Simulation summary

When IrRe3 (space group P63/mmc) is calculated with r2SCAN, the theoretical density is 21.49 g/cm³, the crystal binding energy relative to isolated atoms is 7.68 eV/atom and the total density of states (TDOS) at EF is 0.77 per eV per atom.
When Nb4FeBe (space group P4/mcc) is calculated with r2SCAN, the total magnetic moment per atom is 0.00 μ_B/atom.
When Au3LiS2 (space group Cccm) is calculated with r2SCAN+rVV10, the hole effective mass in the heaviest direction is 2.90 m0, the VB1–VB2 splitting at the VBM is 0.82 eV, the minimum CB to CB+1 separation ΔE_min around the CBM is 0.56 eV and the smallest energy separation to the next band among states near the valence band maximum is 0.53 eV.
We ran PBEsol on CHfPTi (space group P4/mmm) and found that its bulk elastic modulus is 180 GPa.
When GaSiTe (space group R-3m) is calculated with r2SCAN+rVV10, the ΔHf is -0.25 eV/atom.
When Cd2Sb2Sr (space group P-3m1) is calculated with r2SCAN+rVV10 (remark: without LO-TO splitting), the highest-frequency Γ mode without LO–TO splitting is 140 cm^-1.
When Ca2GeO6Ti (space group P21/m) is calculated with r2SCAN, the ΔHf is -2.97 eV/atom.
We ran r2SCAN on Li2RhSi2 (space group I4/mmm) and found that its highest zone-centre vibrational wavenumber excluding the longitudinal-optical (LO) shift is 547 cm^-1 and its frequency of the lowest-lying optical mode is -17 cm^-1.